DFT results

We ran DFT-r2SCAN on Nb₂Pd₉Zn (P4/mmm) and found that its average Bader volume of Nb is 12.7 Å³, its average Bader volume of Pd is 15.9 Å³ and its average Bader volume of Zn is 11.8 Å³.
We ran DFT-r2SCAN on Mg₂RhAu₆ (C2/m) and found that its average Bader volume of Mg is 5.5 Å³, its average Bader volume of Rh is 18.3 Å³ and its average Bader volume of Au is 20.4 Å³.
When W₂Rh₉Zn (P4/mmm) is calculated with DFT-r2SCAN, the average Bader volume of W is 12.8 Å³, the average Bader volume of Rh is 14.6 Å³ and the average Bader volume of Zn is 10.8 Å³.
When Ag₄In₂Al (Cm) is calculated with DFT-r2SCAN, the average Bader volume of Ag is 19.8 Å³, the average Bader volume of In is 20.2 Å³ and the average Bader volume of Al is 12.3 Å³.
When SrRh₂Al₅ (Immm) is calculated with DFT-r2SCAN, the average Bader volume of Sr is 19.1 Å³, the average Bader volume of Rh is 36.2 Å³ and the average Bader volume of Al is 11.5 Å³.
When Ni12IrCu3 (P4/mmm) is calculated with DFT-r2SCAN, the average Bader volume of Ni is 10.6 Å³, the average Bader volume of Ir is 15.7 Å³ and the average Bader volume of Cu is 10.6 Å³.
We ran r2SCAN+U on CuCo₃(PO₄)₄ (Pm) and found that its average Bader volume of Cu is 9.3 Å³, its average Bader volume of Co is 8.3 Å³, its average Bader volume of P is 2.8 Å³ and its average Bader volume of O is 14.2 Å³.
We ran DFT-r2SCAN on Tc₂O₃F₃ (R-3) and found that its average Bader volume of Tc is 10.4 Å³, its average Bader volume of O is 14.2 Å³ and its average Bader volume of F is 14.0 Å³.
We ran r2SCAN+rVV10 on Tl₂IrBr₂Cl₄ (C2/m) and found that its average Bader volume of Tl is 28.9 Å³, its average Bader volume of Ir is 14.3 Å³, its average Bader volume of Br is 29.5 Å³ and its average Bader volume of Cl is 26.0 Å³.
We ran DFT-r2SCAN on Ba₂Au₃Zn (Fmmm) and found that its average Bader volume of Ba is 27.2 Å³, its average Bader volume of Au is 31.3 Å³ and its average Bader volume of Zn is 20.9 Å³.
When ScGa₂Sn (P4/mmm) is calculated with DFT-r2SCAN, the average Bader volume of Sc is 12.0 Å³, the average Bader volume of Ga is 20.4 Å³ and the average Bader volume of Sn is 25.1 Å³.
We ran DFT-r2SCAN on NbNi₁₂Si₃ (P4/mmm) and found that its average Bader volume of Nb is 11.8 Å³, its average Bader volume of Ni is 10.7 Å³ and its average Bader volume of Si is 11.0 Å³.
We ran DFT-r2SCAN on LaNiIn3 (I4mm) and found that its average Bader volume of La is 24.7 Å³, its average Bader volume of Ni is 18.0 Å³ and its average Bader volume of In is 25.1 Å³.
We ran DFT-r2SCAN on MnCo₂Pt₈ (C2/m) and found that its average Bader volume of Mn is 9.6 Å³, its average Bader volume of Co is 9.9 Å³ and its average Bader volume of Pt is 16.4 Å³.
We ran r2SCAN+rVV10 on YAlTe₂ (Pm) and found that its average Bader volume of Y is 16.4 Å³, its average Bader volume of Al is 15.2 Å³ and its average Bader volume of Te is 37.1 Å³.
When Sc₂Mg₃Ga₃ (Pm) is calculated with DFT-r2SCAN, the average Bader volume of Sc is 13.3 Å³, the average Bader volume of Mg is 8.3 Å³ and the average Bader volume of Ga is 33.4 Å³.
When ordered Cs₀.₃₇₅Rb₀.₁₂₅K₀.₅I (R-3m) is calculated with r2SCAN+rVV10, the average Bader volume of Cs is 41.3 Å³, the average Bader volume of Rb is 31.8 Å³, the average Bader volume of K is 23.5 Å³ and the average Bader volume of I is 63.8 Å³.
We ran DFT-r2SCAN on yavapaiite-type BaHf(PO₄)₂ and found that its average Bader volume of Ba is 25.7 Å³, its average Bader volume of Hf is 9.8 Å³, its average Bader volume of P is 2.8 Å³ and its average Bader volume of O is 16.7 Å³.
When C₇H₁₂INO (P-1) is calculated with r2SCAN+rVV10, the average Bader volume of C is 7.6 Å³, the average Bader volume of H is 6.0 Å³, the average Bader volume of O is 17.8 Å³, the average Bader volume of N is 12.8 Å³ and the average Bader volume of I is 46.2 Å³.
When gamma-GdH₃ is calculated with DFT-r2SCAN, the average Bader volume of Gd is 15.8 Å³ and the average Bader volume of H is 8.1 Å³.
When Zn2Mo3O8 (P63mc) is calculated with r2SCAN+U, the average Bader volume of Zn is 9.6 Å³, the average Bader volume of Mo is 9.9 Å³ and the average Bader volume of O is 11.8 Å³.
We ran r2SCAN+rVV10 on Cu₂GeTe₂Se (Imm2) and found that its average Bader volume of Cu is 16.1 Å³, its average Bader volume of Ge is 20.0 Å³, its average Bader volume of Te is 33.8 Å³ and its average Bader volume of Se is 27.9 Å³.
We ran r2SCAN+U on Rb₂CrF₅ (Pnma) and found that its average Bader volume of Rb is 24.2 Å³, its average Bader volume of Cr is 7.5 Å³ and its average Bader volume of F is 14.6 Å³.
When TlPd₂S₃ (R-3m) is calculated with DFT-r2SCAN, the average Bader volume of Tl is 29.2 Å³, the average Bader volume of Pd is 16.0 Å³ and the average Bader volume of S is 23.6 Å³.
When CuC10N2H6I4Br2 (P-1) is calculated with r2SCAN+rVV10, the average Bader volume of Cu is 12.3 Å³, the average Bader volume of C is 10.4 Å³, the average Bader volume of N is 11.8 Å³, the average Bader volume of H is 6.2 Å³, the average Bader volume of I is 43.3 Å³ and the average Bader volume of Br is 39.4 Å³.
When PtOF2 (Pca21) is calculated with r2SCAN+rVV10, the average Bader volume of Pt is 11.9 Å³, the average Bader volume of O is 9.1 Å³ and the average Bader volume of F is 12.1 Å³.
When Sr₂PdAgAl₄ (Amm2) is calculated with DFT-r2SCAN, the average Bader volume of Sr is 20.9 Å³, the average Bader volume of Pd is 34.2 Å³, the average Bader volume of Ag is 32.0 Å³ and the average Bader volume of Al is 19.2 Å³.
When LiZr₂N₃ (Immm) is calculated with DFT-r2SCAN, the average Bader volume of Li is 3.3 Å³, the average Bader volume of Zr is 10.7 Å³ and the average Bader volume of N is 15.2 Å³.
We ran DFT-r2SCAN on Mn2NiAl (F-43m) and found that its average Bader volume of Mn is 13.1 Å³, its average Bader volume of Ni is 16.3 Å³ and its average Bader volume of Al is 8.9 Å³.
We ran DFT-r2SCAN on Mg5CuZn (P4/mmm) and found that its average Bader volume of Mg is 8.5 Å³, its average Bader volume of Cu is 51.0 Å³ and its average Bader volume of Zn is 44.1 Å³.
We ran DFT-r2SCAN on Ru2TaGe (I4/mmm) and found that its average Bader volume of Ru is 16.3 Å³, its average Bader volume of Ta is 12.6 Å³ and its average Bader volume of Ge is 13.7 Å³.
When Ba₈RhP₃I₄ (R-3m) is calculated with r2SCAN+rVV10, the average Bader volume of Ba is 30.0 Å³, the average Bader volume of Rh is 40.5 Å³, the average Bader volume of P is 43.2 Å³ and the average Bader volume of I is 53.9 Å³.